Task: estimate the DFT-HSE06 result for Be<sub>3</sub>Li<sub>6</sub>SiGe<sub>2</sub> in Imm2.
Answer: unit cell volume 286.7 Å³, number of atoms in the cell 24 and volume per atom 11.95 Å³